Zr3Sn (P63/mmc) by r2SCAN -> unit cell volume 178.5 Å³, number of formula units Z 2, volume per atom 22.32 Å³
V2S5 (I4/mmm) by PET-MAD-S 1.6 (machine-learned potential) -> unit cell volume 402.2 Å³, number of atoms in the cell 14
In2SbAs (P-4m2) by PET-OMat-S (machine-learned potential) -> unit cell volume 395.9 Å³, number of formula units Z 3
Li3TaO4 (lithium orthotantalate) (I-43m) by PET-OMAD-S (machine-learned potential) -> unit cell volume (Z = 8) 591.7 Å³
Pd2Ga3 (P-3m1) by r2SCAN -> unit cell volume 81.10 Å³, number of formula units Z 1, volume per atom 16.22 Å³
Cu3Cd2Al (P4132) by r2SCAN -> unit cell volume 355.9 Å³, number of atoms in the cell 24
MgZnO2 (P-4m2) by PBEsol -> unit cell volume 47.28 Å³, number of formula units Z 1, volume per atom 11.82 Å³
Mg2Sn4Te2SSe3 (Cm) by PBEsol -> unit cell volume (24 atoms) 618.2 Å³
Ba3SiO5 (tribarium silicate) (I4/mcm) by r2SCAN -> unit cell volume (36 atoms) 600.5 Å³
Na2ThCl6 (P42/mnm) by r2SCAN+rVV10 -> unit cell volume 513.4 Å³, number of formula units Z 2, volume per atom 28.52 Å³
Ag3VO4 (C2/c) by BLYP -> unit cell volume 537.3 Å³, number of atoms in the cell 32, volume per atom 16.79 Å³
hexagonal diamond tin by PET-OMAD-S (machine-learned potential) -> unit cell volume 139.1 Å³, number of atoms in the cell 4